Computed values

* Cu2WO4 [P-1], C on O's site, site 2i at 0.13 0.66 0.6: r2SCAN with HSE06 band edges relaxation energy (electron capture at charge 0) 0.34 eV, mean phonon energy (electron capture at charge 0) 46 meV, emission width at 300 K (electron capture at charge 0) 0.35 eV
* SnGe7Te8 [R3m, no. 160], native germanium interstitial: r2SCAN+rVV10 with HSE06 band edges relaxation energy (electron capture at charge -1) 0.11 eV, mean phonon energy (electron capture at charge -1) 13 meV, lower bound on the Huang Rhys factor (electron capture at charge -1) 8.4